Computed values

At the r²SCAN+rVV10 level, tetragonal ordered Cs0.5Rb1.5S [P-4m2, tetragonal] shows an electron density of states mass of 0.36 m_e, an effective density of conduction states at 300 K of 5.4e+18 per cm³, a distance to the next conduction band of 0.77 eV, a hole mass of 3.1 m_e, a hole density of states mass of 3.1 m_e and an effective density of valence states at 300 K of 1.4e+20 per cm³.
According to r2SCAN meta-GGA, kurgantaite (SrCaB5O9Cl·H2O) has a calculated band gap of 6.08 eV.
At the r²SCAN+rVV10 level, amorphous 66.7Ta2O5-33.3GeO2 (mol%) (remark: a learned potential made the glass; this method failed its lab check; its conductivities tend to be low) shows a Allen-Feldman thermal conductivity at 300 K of 0.657 W/(m K) and a thermal diffusivity at 300 K of 0.304 mm²/s.
At the r²SCAN+rVV10 with HSE06 band edges level, P63/mmc AuSn(10-11) on R-3m KPrTe2(10-14) (remark: this method failed a lab check: a barrier's change between two metals on one substrate; 4f levels left out) shows an electron barrier of 0.578 eV and a hole barrier of 1.02 eV.
According to r²SCAN+rVV10 with HSE06 band edges, the fcc Pd(110)/rhombohedral NaInSe2(10-14) interface (remark: this method failed a lab check: a barrier's change between two metals on one substrate) has an electron barrier of 0.224 eV and a hole barrier of 1.56 eV.
At the r2SCAN meta-GGA level, hexagonal Hf2TiZn6 [P6/mmm, hexagonal] shows a states at Fermi level with spin-orbit coupling of 0.63 per eV per atom and a cohesive energy with spin-orbit coupling of 3.09 eV/atom.
According to r²SCAN+rVV10, rhombohedral LiBa2Ir [R3m, rhombohedral] has a bulk modulus of 19 GPa.
At the r²SCAN + spin-orbit coupling level, tetragonal Ra4NpN5 [I4, tetragonal] shows a valence spin splitting of 4 meV, a valence spin splitting coefficient α of 0.07 eV Å and a conduction spin splitting of 18 meV.
At the r²SCAN+rVV10 level, a (001) slab of monoclinic SnSe5 [C2/m, monoclinic] (top layer Se, then Se and Se, from the bulk band edges) shows a surface electron affinity of 5.15 eV.
At the r2SCAN meta-GGA level, alpha-NaCaAlF6 shows a mean Bader charge (Na) of 0.91 e, a mean Bader charge (Ca) of 1.72 e, a mean Bader charge (Al) of 2.64 e and a mean Bader charge (F) of -0.88 e.
At the r²SCAN+D3(BJ) level, trigonal Hf2SSe2Te [P3m1, trigonal] (+1.5% uniaxial strain along [11-20]) shows a mean transverse strain of -0.285 %.
According to HSE06 hybrid DFT, a native Mg interstitial in orthorhombic MgSe2O5 [Pbcn, orthorhombic] (remark: further charges may be stable) has a transition level above valence band (+2/+1) of 2.05 eV, a transition level below conduction band (+2/+1) of 2.35 eV, a transition level above valence band (+1/0) of 2.06 eV and a transition level below conduction band (+1/0) of 2.34 eV.